Computed values

- Ga2Ti5C3 (R-3m): r²SCAN resistivity times mean free path along worst axis 102 ×10⁻¹⁶ Ω m²